DFT (r2SCAN) predicts that the (01-18) facet of rhombohedral Tm3MgRh4 (R-3m, no. 166) has a surface energy γ of 1.63 J m⁻².
DFT (r2SCAN) predicts that the (011) facet of orthorhombic Ti3BO (Pnma, no. 62) has a surface energy γ of 2.56 J m⁻².
DFT (r2SCAN) predicts that the (211) facet of clathrate-I Ba4Au3Si20 has a surface energy γ of 0.94 J m⁻².
DFT-PBEsol gives the (02-21) facet of rhombohedral Nd3Th4N7 (R3, no. 146) a surface energy γ of 1.41 J m⁻².
DFT (r2SCAN) gives the (101) facet of aragonite (CaCO3) a surface energy γ of 0.56 J m⁻². As measured, CaCO3 (R-3c) has a surface energy of 0.23 J/m² (single crystal, (101) face, low temperature, cleavage).
PET-OMat-S (machine-learned potential) gives the (100) facet of tetragonal Ba8Mg (I4/mmm, no. 139) (14.2 Å thick) a surface energy γ of 0.22 J m⁻².
r2SCAN+rVV10 gives the (001) facet of tetragonal Na3W2O7 (P42/mnm, no. 136) a surface energy γ of 0.54 J m⁻².
DFT (r2SCAN) gives the (201) facet of orthorhombic Pt2In3Al (Ibam, no. 72) a surface energy γ of 1.03 J m⁻².
r2SCAN+rVV10 predicts that the (001) facet of monoclinic SiHSeF (Pm, no. 6) has a surface energy γ of 0.11 J m⁻².
r2SCAN+U predicts that the (010) facet of triclinic Ni3Fe4(PO4)6 (P-1, no. 2) (half a plane of O termination above half a plane of O and FeO) has a surface energy γ of 0.71 J m⁻².
DFT (r2SCAN) predicts that the (1-10) facet of triclinic Ni11OsP4 (P1, no. 1) (without spin polarization) has a surface energy γ of 1.85 J m⁻².
DFT (r2SCAN) gives the (001) facet of orthorhombic HfTiAs (Pnma, no. 62) a surface energy γ of 1.91 J m⁻².
DFT (r2SCAN) predicts that the (001) facet of monoclinic Ca4Nb25O40 (P2/m, no. 10) has a surface energy γ of 0.71 J m⁻².
DFT (r2SCAN) predicts that the (111) facet of tetragonal VZn3 (P4/mmm, no. 123) (VZn3 termination above VZn3) has a surface energy γ of 1.44 J m⁻².
r2SCAN+rVV10 gives the (112) facet of tetragonal In3SbSe2 (I4/mmm, no. 139) a surface energy γ of 0.51 J m⁻².
DFT (r2SCAN) gives the (10-10) facet of hexagonal Ni2VGe (P63/mmc, no. 194) a surface energy γ of 2.06 J m⁻².
DFT (r2SCAN) predicts that the (31-1) surface of Ru4O9 (C2/c) has a surface energy γ of 1.13 J m⁻².
r2SCAN+rVV10 predicts that the (11-2) facet of monoclinic Y2C3Te (C2/m, no. 12) has a surface energy γ of 0.58 J m⁻².
r2SCAN+rVV10 predicts that the (310) surface of B4AsP3 (P-43m) has a surface energy γ of 2.18 J m⁻².
DFT (r2SCAN) predicts that the (001) facet of orthorhombic Lu5TiPt6 (Amm2, no. 38) has a surface energy γ of 1.27 J m⁻².
DFT (r2SCAN) gives the (0001) facet of rhombohedral CuTe (R3m, no. 160) a surface energy γ of 0.12 J m⁻².
r2SCAN+rVV10 gives the (0001) facet of rhombohedral Bi2Te3 a surface energy γ of 0.15 J m⁻².
DFT (r2SCAN) gives the (001) facet of triclinic Li8TaO6 (P-1, no. 2) (remark: perhaps lowered by a distortion) a surface energy γ of 0.40 J m⁻².
DFT (r2SCAN) predicts that the (001) surface of Co3Ni4Pt (Pmmm) has a surface energy γ of 2.39 J m⁻².